Calculated properties

NbSSe, ultrathin sheet, two layers, parallel, Se over S by r2SCAN => density of states within about 0.2 eV of the Fermi level 0.879 states/eV per atom
hexagonal ordered Hf0.5Zr0.5N in P-6m2, hexagonal by WC => density of states within about 0.2 eV of the Fermi level 0.261 states/eV per atom
Mg2La in Fd-3m by optB88-vdW => density of states within about 0.2 eV of the Fermi level 0.897 states/eV per atom
C15 TaV2 in Fd-3m by optB88-vdW => density of states within about 0.2 eV of the Fermi level 1.218 states/eV per atom
β-AgLi in Pm-3m, cubic, +2% biaxial strain in the (110) plane by LDA => density of states within about 0.2 eV of the Fermi level 0.290 states/eV per atom, mean Fermi velocity 10.16 10⁵ m/s, Drude plasma energy (mean over directions) 7.788 eV, resistivity times mean free path, ρλ (mean over directions) 9.142 10⁻¹⁶ Ω m², energy relative to the unstrained cell 2.434 meV/atom, mean in-plane stress, positive in tension 1.549 GPa
B1 CZr by LDA+SOC => density of states within about 0.2 eV of the Fermi level 0.150 states/eV per atom, mean Fermi velocity 5.358 10⁵ m/s
tetragonal CuTa2W in P4/mmm, tetragonal by PBE => density of states within about 0.2 eV of the Fermi level 0.887 states/eV per atom, mean Fermi velocity 3.063 10⁵ m/s
tetragonal BLaNV in P4/nmm, tetragonal by PBE => density of states within about 0.2 eV of the Fermi level 0.703 states/eV per atom, spin polarisation near the Fermi level -37.42 %, largest spin moment on one atom 0.374 μB